Within PBE, SnPb3Te4 (Pm-3m) is found to have a conventional cell volume of 278.6 Å³, a number of formula units Z of 1 and a volume per atom of 34.83 Å³.